DFT results

compound & space group & functional & volume of the unit cell [Å³] & number of atoms in the cell \\
\hline
CsSbSe$_2$ & P2$_1$/c, no. 14 & DFT (r2SCAN) & 592.0 & 16 \\